Calculated properties

r²SCAN+rVV10 predicts that orthorhombic YAgCd2 [Cmcm, #63] has a total spin moment of 0.00 μB per formula unit.
AM05 gives orthorhombic FeRuPt4 [Cmmm, #65] (remark: another spin order may be lower) a net magnetic moment of 3.72 μB per formula unit.
r²SCAN+rVV10 gives SnSe3 [P21/m] a total magnetic moment per formula unit of 0.00 μB.
HSE06 gives tetragonal FeCoPtNi [I-4m2, #119] (remark: doubtful: the cells may be in different spin or electronic states, so their differences needn't come from the stated change; another spin order may be lower) a total spin moment per formula unit of 6.35 μB.
r2SCAN predicts that orthorhombic Cu2ZnO3 [Pmmn, #59] has a magnetic moment of 0.00 μB/formula unit.
PBEsol gives hexagonal TiRu6Ge6 [P6/mmm, #191] (remark: another spin order may be lower) a total magnetization per formula unit of 1.19 Bohr magnetons.
r2SCAN predicts that Pa3AsN4 [P4/mmm] has a total magnetic moment of 0.00 μB per formula unit.
r2SCAN gives GdLu3S6 [P21/m] a total spin moment of 7.0 μB per formula unit.
HSE06 gives tetragonal AgInMnTe2 [I-4m2, #119] a total spin moment of 0.00 μB/formula unit.
r2SCAN gives rhombohedral GeSi7 [R-3m, #166] a magnetic moment of 0.00 μB per formula unit.
r²SCAN+rVV10 gives ScAlSiO5 [P21/c] a net magnetic moment of 0.00 μB/formula unit.
r²SCAN+D4 predicts that rhombohedral W3Se4 [R-3, #148] has a magnetic moment per formula unit of 0.00 μB.
r2SCAN gives BiScO4 [P2/c] a total magnetic moment of 0.00 μB per formula unit.
PBE gives orthorhombic RbNaFe2O4 [Ama2, #40] a magnetic moment per formula unit of 0.00 μB.
HSE06 predicts that rhombohedral InF3 [R-3c, #167] has a total magnetic moment of 0.00 μB/formula unit.
r2SCAN predicts that orthorhombic Ti4ON4 [Cmcm, #63] has a net magnetic moment of 0.00 μB per formula unit.
r2SCAN predicts that monoclinic La2ScNi2PtC4 [P2_1/c, #14] has a total magnetic moment per formula unit of 0.00 μB.
r²SCAN+rVV10 gives monoclinic Os2As2TeSe [P2_1, #4] a magnetic moment of 0.00 μB/formula unit.
r2SCAN gives triclinic Ca7Y5Os4O24 [P1, #1] a total magnetization per formula unit of 0.07 Bohr magnetons.
optB86b-vdW+U gives tetragonal HoFe2B2 [I4/mmm, #139] a total magnetic moment of 5.26 μB per formula unit.
PBE gives hexagonal ReSTe [P-6m2, #187] a total magnetic moment of 0.22 μB per formula unit.
r2SCAN gives monoclinic Mn4FeSb4 [C2/m, #12] a total spin moment per formula unit of 0.00 μB.
r2SCAN gives ZrVGe2 [P-3m1] a magnetic moment of 0.00 μB/formula unit.
r2SCAN gives CaCr2B6 [Immm] a total magnetic moment per formula unit of 0.00 μB.